Calculated properties

* orthorhombic NaLaPt₂O₆ (Pmn2₁, orthorhombic): r2SCAN cell volume V (20 atoms) 241.6 Å³
* Ag2WS4 (I-42m): LDA cell volume V (Z = 2) 311.6 Å³
* trigonal cesium zinc borate fluoride (P321, trigonal): r2SCAN+rVV10 cell volume V (9 atoms) 154.1 Å³
* trigonal Sn₃SSe₅ (P3m1, trigonal): rev-vdW-DF2 cell volume (Z = 1) 231.5 Å³, volume per atom 25.72 Å³
* TbCd2Ga (Fm-3m): PBEsol volume of the unit cell (Z = 4) 343.3 Å³, volume per atom 21.46 Å³
* monoclinic NbTiV₂O₈ (Pm, monoclinic): WC volume of the unit cell (Z = 1) 125.9 Å³
* tetragonal TaW₂N₃ (P4/mmm, tetragonal): HSE06 unit cell volume (6 atoms) 70.28 Å³
* B2 AuZn (Pm3̄m, cubic): PBE unit-cell volume (Z = 1) 32.20 Å³
* tetragonal magnesium germanium nitride (I4̄2d, tetragonal): r2SCAN unit cell volume 187.5 Å³, number of atoms in the cell 16
* Mo2RhPt (Cmmm): MACE-MPA-0 (machine-learned potential) cell volume (8 atoms) 120.9 Å³, volume per atom 15.12 Å³
* rhombohedral Mg₂SSe (R3m, rhombohedral): LDA cell volume V (hexagonal axes) 283.5 Å³, number of formula units Z 3
* orthorhombic VW (Imma, orthorhombic): PBEsol conventional cell volume (8 atoms) 114.4 Å³
* monoclinic BaVC (P2/c, monoclinic): r2SCAN cell volume 1277 Å³, number of formula units Z 16
* orthorhombic La₃AlS₆ (Cmc2₁, orthorhombic): r2SCAN+rVV10 unit cell volume 1034 Å³, number of formula units Z 4, volume per atom 25.86 Å³
* orthorhombic Lu₄CS₂ (Cmmm, orthorhombic): HSE06 cell volume 290.8 Å³, number of atoms in the cell 14
* AlTiO3 (R-3): r2SCAN cell volume V (hexagonal axes) 285.9 Å³, number of formula units Z 6
* hexagonal LuCdGe (P6₃mc, hexagonal): MACE-MPA-0 (machine-learned potential) (remark: doubtful: it relaxed to a cell whose proportions differ from the given one's by over 8%) cell volume (6 atoms) 130.6 Å³
* Ba3Lu4O9 (R3): HSE06 volume of the unit cell (hexagonal axes, Z = 3) 779.0 Å³, volume per atom 16.23 Å³
* tetragonal Zr₂Ni₂GeSi (P4mm, tetragonal): MACE-MPA-0 (machine-learned potential) conventional cell volume 94.11 Å³, number of formula units Z 1, volume per atom 15.69 Å³
* cubic Ca₃Ni₄Ga₄ (I4̄3m, cubic): PBE conventional cell volume (Z = 2) 406.1 Å³
* monoclinic La₃Tl₃S₃TeSe₂ (Cm, monoclinic): r2SCAN unit-cell volume 766.4 Å³, number of formula units Z 2
* tetragonal NpCoB₄ (P4/mmm, tetragonal): r2SCAN unit cell volume (12 atoms) 119.0 Å³, volume per atom 9.920 Å³
* trigonal CsBaHf₆N₉ (P312, trigonal): r2SCAN unit-cell volume (17 atoms) 258.6 Å³
* rhombohedral BiZn₂SbO₆ (R3, rhombohedral): r2SCAN conventional cell volume (hexagonal axes) 395.4 Å³, number of formula units Z 3
* tetragonal MgBeSn₂As₄ (I4̄, tetragonal): r2SCAN+rVV10 cell volume (Z = 2) 392.8 Å³
* monoclinic scandium orthoaluminate (Cm, monoclinic): LDA unit cell volume (20 atoms) 207.3 Å³
* trigonal LiScTe₂ (P3̄m1, trigonal): rSCAN cell volume V 103.9 Å³, number of formula units Z 1, volume per atom 25.99 Å³
* Zn3GaPAs2 (P-6m2): PBEsol unit cell volume 136.9 Å³, number of formula units Z 1
* monoclinic SrGdMnFeO₆ (P2₁, monoclinic): r2SCAN+U unit-cell volume (20 atoms) 226.8 Å³
* monoclinic PtIrNi₂Si₄ (Pm, monoclinic): revPBE unit-cell volume (Z = 1) 111.2 Å³
* Cr3C2 (Pnma): BEEF-vdW cell volume V 175.8 Å³, number of atoms in the cell 20
* bcc dysprosium: r2SCAN unit-cell volume 63.94 Å³, number of atoms in the cell 2, volume per atom 31.97 Å³